Computed values

Compound & Space group & Method & Result \\
\hline
Ta-Mo-Ir-Co compound TaMoIr4Co2 & Pm & MACE-MPA-0 (machine-learned potential) & volume of the unit cell (8 atoms) 111.7 Å³ \\
Cd2(CN2)F2 & C2/m & r2SCAN & volume of the unit cell (14 atoms) 203.1 Å³ \\
CdSnSeTe & R3m & rev-vdW-DF2 & volume of the unit cell (hexagonal axes) 331.6 Å³; number of formula units Z 3; volume per atom 27.63 Å³ \\
monoclinic CuO & C2/c & optB88-vdW & volume of the unit cell 88.80 Å³; number of atoms in the cell 8; volume per atom 11.10 Å³ \\
magnesium aluminum oxide (Mg2Al2O5) & Pmma & HSE06 & volume of the unit cell (72 atoms) 671.8 Å³ \\
silver bismuth oxide (AgBiO3) & Cmmm & r2SCAN & volume of the unit cell 297.8 Å³; number of atoms in the cell 20; volume per atom 14.89 Å³ \\
SiC & P63/mmc & rev-vdW-DF2 & volume of the unit cell (4 atoms) 58.19 Å³; volume per atom 14.55 Å³ \\
NO2I & P21/m & r2SCAN+D4 & volume of the unit cell 169.0 Å³; number of formula units Z 2 \\
SnGe2 & Cm & PBEsol & volume of the unit cell 639.8 Å³; number of atoms in the cell 24 \\
Ac-Co-In compound Ac6CoIn2 & Immm & r2SCAN & volume of the unit cell 1349 Å³; number of formula units Z 4; volume per atom 37.46 Å³ \\
tantalum niobium indium carbide (TaNbInC) & P-6m2 & MS0 & volume of the unit cell (Z = 2) 123.8 Å³; volume per atom 15.47 Å³ \\
gallium aluminum oxide (GaAl3O6) & R3 & SevenNet-l3i5 (machine-learned potential) & volume of the unit cell (hexagonal axes, 30 atoms) 271.9 Å³ \\
barium ruthenium tantalum oxide (Ba2RuTaO6) & P4/mmm & PBEsol & volume of the unit cell 131.0 Å³; number of formula units Z 1 \\
lutetium nickel phosphide (LuNiP) & P-6m2 & r2SCAN & volume of the unit cell (Z = 1) 47.85 Å³ \\
Y-Hf-W-Re compound YHf2WRe5 & Cmcm & r2SCAN & volume of the unit cell (72 atoms) 1282 Å³; volume per atom 17.80 Å³ \\
La2AgAu3Si4 & C222 & PET-OMat-S (machine-learned potential) & volume of the unit cell 395.4 Å³; number of atoms in the cell 20 \\